Calculated properties

CaHf₂N₃ in P6₃/mmc was studied in r2SCAN, where its mean Ca Bader volume equals 11.8 Å³, its mean Hf Bader volume equals 10.9 Å³ and its mean N Bader volume equals 13.7 Å³.
Within PET-OMAD-S (machine-learned potential), LuNaTe₂ in P6̄m2 is found to have a shear sound speed (polycrystalline) of 1.241 km s⁻¹ and an elastic Debye temperature θD of 134.5 K.
TaMn2Ga5 in I4/mmm was studied in r2SCAN, where its formation energy from the elements equals -0.16 eV/atom.
MoV₄W₅ in P4/mmm was studied in r2SCAN, where its imaginary part of the interband dielectric function at 0.5 eV equals 42, its imaginary part of the interband dielectric function at 0.75 eV equals 31, its imaginary part of the interband dielectric function at 1 eV equals 31, its imaginary part of the interband dielectric function at 1.25 eV equals 32, its imaginary part of the interband dielectric function at 1.5 eV equals 29 and its imaginary part of the interband dielectric function at 2 eV equals 25.
Within r2SCAN+rVV10, a cubic RuAl(110)/Chevrel-phase Mo₃Te₄(011̄2) junction is found to have a work of separation of 1.29 J m⁻², a shortest interatomic distance across the interface of 2.43 Å and a contact potential difference V_CPD of -0.388 eV.
Within r2SCAN and HSE06, O₆SrTeV in P3̄1c is found to have an electronic contribution to the dielectric constant of 3.66, an ionic permittivity of 8.19, a RI of 1.91, a birefringence Δn of 0.292, a normal-incidence reflectivity from ε∞ of 0.098 and an electronic polarisability of 13.9 Å³ per formula unit.
CuIn5Se8 in C2 was studied in r2SCAN+rVV10, where its single-crystal elastic constant C46 equals 0.1 GPa.
MgSe₃Zn₂ in Cc was studied in r2SCAN, where its conduction-band effective mass equals 0.17 m₀.